| Compound | Space group | Functional | Result |
|---|---|---|---|
| rhombohedral strontium nitride iodide | R-3m | r2SCAN+rVV10, averaged at 300 K | avg. m<sub>h</sub>* 10.58 mₑ |
| tetragonal KLiO | P4/nmm | a calculation of effective masses (r2SCAN on HSE06's structure, without spin-orbit coupling) | avg. m<sub>h</sub>* 2.79 mₑ; electron density-of-states effective mass 0.55 mₑ; lightest principal electron mass 0.45 mₑ; largest principal value of the conduction-band effective mass tensor 0.64 mₑ; CB to CB+1 separation ΔE at the CBM k-point 1.31 eV; valence-band DOS effective mass 6.39 mₑ |